Ca4NiCo3Si8O24 in P1; DFT-r2SCAN; theoretical band gap: 1.64 eV